Crystal  Symmetry  Theory  Result
CaPd3Cu8  P3m1  r²SCAN  worst-axis ρ$_{0λ}$ 20.3 ×10⁻¹⁶ Ω m²
La2Ga5Al  Amm2  r²SCAN  worst-axis ρ$_{0λ}$ 37.8 ×10⁻¹⁶ Ω m²
YMg4Ni  Pmma  r²SCAN  worst-axis ρ$_{0λ}$ 33.3 ×10⁻¹⁶ Ω m²
Ca2Au4Ga3Sn  P-4m2  r²SCAN  worst-axis ρ$_{0λ}$ 33.7 ×10⁻¹⁶ Ω m²
hexagonal TiPtZn  P6$_3$/mmc  r²SCAN  worst-axis ρ$_{0λ}$ 19.7 ×10⁻¹⁶ Ω m²
monoclinic La$_3$Zn$_4$Sn$_4$  C2/m  r²SCAN  worst-axis ρ$_{0λ}$ 44.4 ×10⁻¹⁶ Ω m²
orthorhombic ScUTe$_3$  Cmcm  r2SCAN+rVV10  worst-axis ρ$_{0λ}$ 378 ×10⁻¹⁶ Ω m²; spin polarization of the current 18 %
rhombohedral Pd$_3$Au$_2$Zn$_2$  R$\bar{3}$m  r²SCAN  worst-axis ρ$_{0λ}$ 15.4 ×10⁻¹⁶ Ω m²
monoclinic Y$_6$AsP$_3$Se$_2$  C2/m  r²SCAN  worst-axis ρ$_{0λ}$ 24.8 ×10⁻¹⁶ Ω m²
tetragonal Y$_2$PdZn  P4/mmm  r²SCAN  worst-axis ρ$_{0λ}$ 16.1 ×10⁻¹⁶ Ω m²
tetragonal ordered Ba$_{0.75}$Sr$_{0.25}$In  P4/mmm  r²SCAN  worst-axis ρ$_{0λ}$ 287 ×10⁻¹⁶ Ω m²
hexagonal Ti$_6$PdBi$_2$  P$\bar{6}$2m  r²SCAN  worst-axis ρ$_{0λ}$ 94.2 ×10⁻¹⁶ Ω m²
tetragonal BaAgAu$_2$Si  P4/mmm  r²SCAN  worst-axis ρ$_{0λ}$ 34.3 ×10⁻¹⁶ Ω m²
tetragonal CuMnTe$_2$  P$\bar{4}$m2  r2SCAN+rVV10  worst-axis ρ$_{0λ}$ 29.9 ×10⁻¹⁶ Ω m²; spin polarization of the current 100 %
rhombohedral Sc$_4$C$_2$Bi  R$\bar{3}$m  r²SCAN  worst-axis ρ$_{0λ}$ 99.0 ×10⁻¹⁶ Ω m²
hexagonal CaAuAl  P$\bar{6}$2m  r²SCAN  worst-axis ρ$_{0λ}$ 15.6 ×10⁻¹⁶ Ω m²
monoclinic Ba$_3$Ge$_4$Si$_2$  C2/m  r²SCAN  worst-axis ρ$_{0λ}$ 55.2 ×10⁻¹⁶ Ω m²
hexagonal Zr$_2$Rh$_3$Al  P6$_3$/mmc  r²SCAN  worst-axis ρ$_{0λ}$ 19.9 ×10⁻¹⁶ Ω m²
Y6MgZn  I4/mmm  r²SCAN  worst-axis ρ$_{0λ}$ 145 ×10⁻¹⁶ Ω m²
monoclinic Y$_4$SiAs$_2$S  P2/m  r²SCAN  worst-axis ρ$_{0λ}$ 87.2 ×10⁻¹⁶ Ω m²
rhombohedral ordered Hf$_{0.75}$Zr$_{0.25}$Co  R$\bar{3}$m  r²SCAN  worst-axis ρ$_{0λ}$ 15.1 ×10⁻¹⁶ Ω m²; spin polarization of the current 49 %
tetragonal Sr$_2$CoFeO$_6$  I4/mmm  r2SCAN+U  worst-axis ρ$_{0λ}$ 55.2 ×10⁻¹⁶ Ω m²; spin polarization of the current 98 %
orthorhombic Ba$_3$InGaSi$_2$  Imm2  r²SCAN  worst-axis ρ$_{0λ}$ 384 ×10⁻¹⁶ Ω m²
monoclinic La$_3$Ni$_2$Ga  P2$_1$/c  r²SCAN  worst-axis ρ$_{0λ}$ 40.1 ×10⁻¹⁶ Ω m²